tetragonal copper iron selenide (P-42m, #111) / r2SCAN / crystal density 5.53 g/cc / formation energy with respect to competing phases 25 meV/atom / cohesive energy of the solid 3.77 eV/atom; vs experiment: CuFeSe2 (eskebornite, Pm-3m): density 5.44 g/cm³ (calculated from X-ray cell)
cubic InFe4Ti (F-43m, #216) / LDA (remark: doubtful; without LO-TO splitting) / top zone-centre optical mode 377 cm⁻¹
orthorhombic BiAuNa2 (Cmcm, #63), valence-band holes / HSE06 + SOC / peak τ-scaled power factor σS²/τ at room temperature under the constraint abs(S) ≥ 100 μV K⁻¹ 12 ×10¹⁰ W/(m K² s)
orthorhombic Ga3MgY (Cmcm, #63) / r2SCAN / imaginary dielectric function ε_2 (interband only) at 3 eV 21 / imaginary dielectric function ε_2 (interband only) at 5 eV 7.8
orthorhombic Al4GaN5 (Immm, #71), uniaxially strained by +1.5% along [010] / r2SCAN / a-axis lattice constant 2.869 Å / b-axis length 4.136 Å / c 14.36 Å / crystal density 4.829 g/cc / ⟨d_NN⟩ 2.017 Å / minimum first-shell distance around Ga 2.068 Å
orthorhombic rubidium graphite (Fddd, #70) / HSE06 + SOC / intrinsic Seebeck coefficient along the a axis at room temperature -5 μV K⁻¹ / intrinsic Seebeck coefficient along the a axis at 600 K -11 μV K⁻¹ / intrinsic Seebeck coefficient along the a axis at 900 K -17 μV K⁻¹ / Seebeck tensor component S_bb at room temperature without doping -5 μV K⁻¹ / Seebeck tensor component S_bb at 600 K without doping -10 μV K⁻¹ / Seebeck tensor component S_bb at 900 K without doping -15 μV K⁻¹
monoclinic TiHfS6 (Pm, #6) / r2SCAN+rVV10 / Hf-projected mean phonon frequency 136 cm⁻¹ / Ti-projected mean phonon frequency 248 cm⁻¹ / S-projected mean phonon frequency 258 cm⁻¹
tetragonal Mg12Ca (I4/mmm, #139) / r2SCAN / resistivity–mean free path product along the worst axis 18.6 ×10⁻¹⁶ Ω m²
orthorhombic SnTaTi6 (Amm2, #38) / r2SCAN / V_zz(Ta) 10.8 ×10²¹ V/m² / electric field gradient asymmetry η at the tantalum nucleus 0.10 / magnitude of e²qQ/h at the Ta site 832 MHz / max. NQR freq. (Ta) 178 MHz / V_zz(Sn) -1.34 ×10²¹ V/m² / electric field gradient asymmetry η at the tin nucleus 0.93
monoclinic PtNb6Ta3 (P21/m, #11) / r2SCAN / d_NN(Nb–Pt) 2.71 Å / d_NN(Nb–Nb) 2.75 Å / d_NN(Ta–Nb) 2.77 Å
film of Al(111) on 4H-structured SiC(10−10) / r2SCAN+rVV10 with HSE06 band edges / electron barrier height 1.66 eV; vs experiment: Al on SiC: Schottky barrier for electrons 1.3 eV (300 K, n-type; average where reported values spread)
cubic pyrochlore cadmium pyroniobate / r2SCAN, with faces that a learned potential relaxed and DFT didn't / 5 nm particle formation energy from slabs optimized with a machine learning potential rather than DFT -2.236 eV/atom
BaMgHgCl6 (P312) / r2SCAN+rVV10 / m_n* parallel to the (001) plane 0.86 m_0 / effective electron mass in the c direction 0.80 m_0
rhombohedral RhGaF6 (R-3, #148), valence-band holes / HSE06 + SOC (remark: The holes are so heavy that they may hop rather than move in bands, which the calculation assumes) / maximum PF/τ at room temperature 6.9 ×10¹⁰ W/(m K² s) / maximum PF/τ at 600 K 4.4 ×10¹⁰ W/(m K² s) / maximum PF/τ at 900 K 3.7 ×10¹⁰ W/(m K² s)
monoclinic Sn2In2Pt3 (C2/m, #12) / r2SCAN / V_zz(In) -17.2 ×10²¹ V/m² / electric field gradient asymmetry η at the indium nucleus 0.48 / magnitude of e²qQ/h at the In site 322 MHz / max. NQR freq. (In) 52.6 MHz / V_zz(Sn) 10.3 ×10²¹ V/m² / electric field gradient asymmetry η at the tin nucleus 0.97
(010)-oriented orthorhombic Al2Mg5Sr surface (Immm, #71) / r2SCAN / E_vac − E_F 3.4 eV
orthorhombic lithium zinc iodide (Pnma, #62) / HSE06 / theoretical minimum direct band gap 4.36 eV / theoretical E_g (with SOC) 3.93 eV / theoretical direct band gap with SOC 3.99 eV
Fe(SCN)2 (C2/m) / r2SCAN+rVV10 and HSE06 / frequency ω of the strongest infrared-active mode 2152 cm⁻¹ / intensity of the strongest IR band 1729 km/mol / ΣI_IR 2228 km/mol / highest polar longitudinal optical phonon frequency 2183 cm⁻¹
Ca2Pt4AlSn3 (P-4m2) / r2SCAN / V_zz(Ca) 0.94 ×10²¹ V/m² / electric field gradient asymmetry η at the calcium nucleus 0.38 / magnitude of e²qQ/h at the Ca site 0.927 MHz / max. NQR freq. (Ca) 0.196 MHz / V_zz(Al) -0.80 ×10²¹ V/m² / electric field gradient asymmetry η at the aluminum nucleus 0.00
tetragonal MgHg2CdTe4 (I-4, #82) / HSE06 / formation energy from the elements -0.5 eV/atom
orthorhombic Sr3SbP (Pnma, #62) / HSE06 / theoretical E_g 1.6 eV
orthorhombic Co5Y2B2 (Cmcm, #63) / r2SCAN / occupation n_4d per Y atom 2.3 / band center ε_4d − E_F of occupied Y states -2.35 eV / occupation n_3d per Co atom 7.8 / band center ε_3d − E_F of occupied Co states -1.99 eV / occupation n_2p per B atom 2.7 / band center ε_2p − E_F of occupied B states -3.89 eV
monoclinic CoSbTe (P2/m, #10) / r2SCAN+rVV10 / max. atomic moment 0.53 Bohr magnetons / spontaneous magnetization 0.04 T / modulus of the electron spin polarization P(E_F) 48 % / E(lowest non-FM order) − E(FM) 9 meV per magnetic atom
Ca3AcTi4O12 (Pm) / r2SCAN+U / net magnetization 0.1 Bohr magnetons per atom